DFT results

Compound & Symmetry & Method & Remark & net magnetization [μB/atom] \\
\hline
monoclinic CuMg2V2O8 & P21/c & r2SCAN & the magnetic order is undecided & 0.08 \\
rhombohedral La2Sc2Mg15 & R-3m & r2SCAN & - & 0.08 \\